DFT results

With r²SCAN, we obtain for CaMnGe₃ (space group P6₃/mmc, hexagonal) a unit cell volume of 186.1 Å³ and a number of atoms in the cell of 10. Calculations on FeCoNi₂ (space group Cmmm, orthorhombic) with r²SCAN yield a unit cell volume of 87.28 Å³ and a number of atoms in the cell of 8.